Computed values

- Bi4Si3O12 (I-43d, no. 220): r²SCAN elastic constant C11 144 GPa, elastic constant C12 26.0 GPa, elastic constant C44 53.5 GPa
- TbRu4P12 (Im-3): r²SCAN avg. Bader charge (Tb) 1.82 e, avg. Bader charge (Ru) 0.05 e, avg. Bader charge (P) -0.17 e
- ScCr2Al4 (I4/mmm, no. 139): r²SCAN ρ × λ (worst axis) 74.4 ×10⁻¹⁶ Ω m², current spin polarization -1 %
- Y3PtAl3Sn2 (P-62m): r²SCAN V/N 21.9 A^3/atom
- Na4GaI5 (C2/m), (100) surface, 6.6 Å film: HSE06 E_surf 0.27 J m⁻²
- BaZn2O3 (Immm, no. 71): an optimally tuned hybrid (PBE-based) SR exact-exchange weight from optimal tuning 24.6 %, ⟨r²⟩ − ⟨r⟩² of the Wannier function used for tuning 1.47 Å²
- IrSe2F (R3m, no. 160): HSE06 computed band gap 2.25 eV
- L21 Ni2MnGe: r²SCAN slope of ω(P) for the highest-energy phonon 2.8 cm-1/GPa, Grueneisen coefficient of the highest-lying vibrational mode 1.92, lowest mode Grüneisen constant from 50 cm-1 upwards 1.92, bulk modulus 173 GPa
- As2SSe2 (C2/m, no. 12): HSE06+D3(BJ) (remark: doubtful) strong-absorption onset (α = 10 μm⁻¹) 1.551 eV
- TiNb2Ru4Al (R-3m), Hg substituting for Al, 1 in 4: PET-OMAD-S (machine-learned potential) substitution energy E_sub 2.18 eV
- Fe7Pb (I4/mmm, no. 139): LDA magnetization M 2.02 μ_B/atom
- V3Ag (Pm-3m), at 2.5 GPa: PET-MAD-S 1.6 (machine-learned potential) V/N 14.2 A^3/atom
- SrCoZnP (P4/nmm, no. 129): r2SCAN+rVV10 elastic constant C11 116 GPa, elastic constant C12 22.3 GPa, elastic constant C13 39.2 GPa, elastic constant C33 94.1 GPa, elastic constant C44 5.3 GPa, elastic constant C66 43.8 GPa
- Ba2(BO3)Br (P-3m1), B vacancy, in the growth that favours it most: r2SCAN with HSE06 band edges formation energy ΔEf with the Fermi level at the center of the bandgap 2.86 eV
- La2Ru3Ge5 (Ibam): r2SCAN + SOC (remark: The undoped crystal's own electrons and holes change the coefficient by 10 μV/K or more up to 10²¹ per cm³ at 300 K, up to 10²¹ at 600 K and up to 10²¹ at 900 K, and the second set's often at heavier doping and lower temperature too. Those values hang on the overlap, and on giving electrons and holes the same relaxation time. HSE06 gives these bands no gap) undoped a-axis Seebeck coefficient at room temperature 36 uV/K, undoped a-axis Seebeck coefficient at 600 K 14 uV/K, undoped a-axis Seebeck coefficient at 900 K 12 uV/K, undoped thermopower at room temperature with ∇T along b 13 uV/K, undoped thermopower at 600 K with ∇T along b 14 uV/K, undoped thermopower at 900 K with ∇T along b 12 uV/K
- Na5Cl4Br (C2/m), (010) surface, 6.0 Å film: TASK (remark: doubtful: the result may have an error that comes from the set-up or the analysis) computed band gap 6.23 eV
- BaMg3(CO3)4 (R32, no. 155), lithium substitutional on magnesium (LiMg), under the most favorable growth conditions for the defect: r2SCAN with HSE06 band edges (remark: further charges may be stable) formation energy at the VBM for charge state 0 0.57 eV, formation energy at the VBM for charge state -1 2.54 eV
- Sr6TaO8 (Fm-3m, no. 225), sodium substitutional on strontium (NaSr), on 1 of 12 sublattice sites: PET-OMat-S (machine-learned potential) substitution energy E_sub -0.68 eV
- KSr3Ir2Ta2O12 (P4_2/n, no. 86): r²SCAN V/N 12.6 A^3/atom
- Si2N2O (Cmc21), B migration by the interstitial mechanism, orthorhombic, charge +3: r²SCAN E_mig along [0 0 1] 1.48 eV, activation barrier for migration along the (1 0 0) plane (upper bound) 1.91 eV, upper bound for the barrier height of long-range 3-D migration 2.34 eV
- (110) Au2Al surface (Cmc2_1, no. 36), 9.6 Å slab: GAM density of electronic states g(E) within roughly 0.2 eV on either side of the Fermi level 0.279 states/eV per atom
- C16H13ClO3 (P-1, no. 2): r2SCAN+rVV10 average Bader volume per C atom 9.7 Å³, average Bader volume per H atom 6.4 Å³, average Bader volume per O atom 15.2 Å³, average Bader volume per Cl atom 31.2 Å³
- LaNiGeSi (Cmcm): r²SCAN DOS at EF 0.40 per eV per atom
- Na4NiI6F (Cm, no. 8): HSE06 computed band gap 1.04 eV